Calculated properties

| Crystal | Symmetry | Case | Method | Remark | Result |
|---|---|---|---|---|---|
| ordered CuIn0.5Ga0.5Se2 | I-4 | -1% uniaxial strain along [110] | r2SCAN | - | lowest optical-branch frequency at the BZ center (negative for an imaginary mode) 60.30 cm⁻¹ |
| strontium chromate (SrCrO4) | I4_1/amd | - | r2SCAN shifted to the HSE06 gap | - | direct-transition absorption onset at α = 1 × 10⁴ cm⁻¹ 4.05 eV; theoretical onset–gap separation (E_onset − E_gap) 0.18 eV; direct-transition absorption onset at α = 10 × 10⁴ cm⁻¹ 4.36 eV; α_direct at λ = 589 nm 0.00 per μm; photovoltaic efficiency limit of a 0.5 μm film from direct optical transitions 0.0 % |
| Fe3Ta2Sc | P4/mmm | - | r2SCAN | - | interband ε2 at 3 eV 23; interband ε2 at 5 eV 15 |
| Rh2Ti3 | P4/mmm | - | r2SCAN | - | cell volume per atom 15 Å³/atom |
| La3AsSe3 | R3c | - | HSE06 | - | theoretical energy band gap 1.4 eV |
| CABB double perovskite | - | - | r2SCAN+rVV10 | - | energy separation to the next conduction band at the CBM 2.31 eV; minimum VB1–VB2 splitting over states near the VBM 0.60 eV; hole effective mass in the lightest direction 0.41 m_e; mh* along the heaviest direction 0.41 m_e; energy separation between the VBM and the opposite-spin valence band edge 0.00 eV; energy separation to the next band at the valence band maximum 0.70 eV |
| crystalline Ti3NbC4 electrode on ZrO2, with 2 O/nm² at the interface | - | - | r2SCAN with HSE06 band edges | a learned potential made the glass; doubtful | Schottky barrier height for holes 4.233 eV |
| Bi3Zr5P | P6_3/mcm | - | r2SCAN | - | CIELAB lightness 78; CIELAB a* -1; b* 4; colour coordinate C* (CIELAB) 4 |
| RhF4 | Fdd2 | at 300 K | r2SCAN | - | cubic force at classical thermal amplitudes (% of harmonic) 18; percentage contribution of four-phonon processes to the scattering of heat-carrying phonons 13; percentage of κ_lat carried by phonon coherences 4 |
| germanium(IV) sulfide (GeS2) | P4_2/nmc | F on the S site | r2SCAN+rVV10 with HSE06 band edges | - | (+1/0) charge transition level above the VBM 0.91 eV; (+1/0) charge transition level below the CBM 1.35 eV; (0/-1) charge transition level above the VBM 1.35 eV; (0/-1) charge transition level below the CBM 0.91 eV |
| Ni4MgO8 | R3m | - | r2SCAN+U | - | cell volume per atom 10 Å³/atom |
| β-boron trioxide | - | at 600 K | r2SCAN | - | median mean free path of heat-carrying phonons 35 nm; thermal-conductivity-weighted median phonon group velocity 6.4 km s⁻¹; thermal-conductivity-weighted median phonon lifetime 5.4 ps |
| ScGeF7 | P2_1/m | - | r2SCAN | - | E_f -3.3 eV/atom |
| NpTl2KBr6 | P2_1/c | - | r2SCAN+U | - | E_f -1.6 eV/atom |
| TiWTa2 | Fm-3m | - | PBEsol | without LO-TO splitting | maximum zone-center phonon frequency (no LO-TO splitting) 227 cm⁻¹ |
| Ge5Si2C | Cmm2 | - | r2SCAN | - | lowest optical-branch frequency at the BZ center (negative for an imaginary mode) 96.42 cm⁻¹ |